Mn9Zn3O16 [P-4m2, #115] was studied in r2SCAN+U, where its hole mass (in the ab plane) equals 8.1 m_e and its hole mass (along c) equals 1.7 m_e.
Within r2SCAN with HSE06 band edges, N on O's site in HfO2 [Pca21] (site 4a at 0.13 0.43 0.36) (remark: further charges may be stable) is found to have a unpaired electrons (charge +3) of 0.00, a unpaired electrons (charge +2) of 1, a unpaired electrons (charge 0) of 1 and a unpaired electrons (charge -1) of 0.00.
Within r²SCAN, Zn17Y2 [R-3m, #166] is found to have a resistivity at 300 K of 17.0 μΩ cm.
C24H24O18Yb2 [P-1, #2] was studied in r2SCAN+rVV10, where its nearest neighbours (H–O) equals 0.97 Å, its nearest neighbours (H–C) equals 1.08 Å, its nearest neighbours (C–O) equals 1.26 Å, its nearest neighbours (C–C) equals 1.38 Å and its nearest neighbours (Yb–O) equals 2.23 Å.
Hf3CN2 [Immm, #71] was studied in OFR2, where its density of states within about 0.2 eV of the Fermi level equals 0.255 states/eV per atom.
An As-for-Se substitution (AsSe) (3-fold site) in BiSb5Se2Te7 [P3m1, #156] (1 out of 6) was studied in r2SCAN+D3(BJ) (remark: doubtful), where its substitution energy equals 0.89 eV.
CuLa2P2O [C2/m, #12] was studied in r²SCAN, where its computed band gap equals 0.07 eV.
Ga3RbS5 [P2_1/c, #14] was studied in r2SCAN+rVV10, where its magnetic moment equals 0.00 μB/atom.
Within r²SCAN, the (211) surface of Co2Fe3Mn3Zr4 [Amm2, #38] is found to have a surface energy of 2.29 J/m2.
PdRu3Y4 [P4/mmm, #123] was studied in GGA-PBEsol, where its volume equals 19.3 Å³/atom.
Within PET-OMAD-S (machine-learned potential), CsAlSeS [Ama2] is found to have a bulk modulus of 14 GPa.
Within r²SCAN, filled skutterudite Fe4YbP12 (remark: metallic, and in good metals electrons carry most of the heat) is found to have a bulk over shear modulus of 1.25, a longitudinal sound speed of 7.74 km/s, a transverse sound speed of 4.82 km/s, a mean sound speed of 5.31 km/s, a Debye temperature of 660 K and a minimum lattice thermal conductivity of 1.7 W/(m K).
Bi2RbCl7 [Cmmm, #65] was studied in r2SCAN+rVV10, where its energy above hull equals 57 meV/atom, its cohesive energy equals 2.94 eV/atom, its density equals 3.94 g/cm³ and its formation energy with spin-orbit coupling equals -1.339 eV/atom.
Within r²SCAN, Ti4Lu2O11 [C2/c, #15] is found to have a static dielectric constant of 34.2.
AuUP2O8 [C2/m, #12] was studied in r2SCAN+U, where its energy above hull equals 39 meV/atom and its density equals 4.84 g/cm³.
Within LDA+SOC, AgCa2Si [Fm-3m, #225] is found to have a density of states within about 0.2 eV of the Fermi level of 0.445 states/eV per atom and a mean Fermi velocity of 5.285 10⁵ m/s.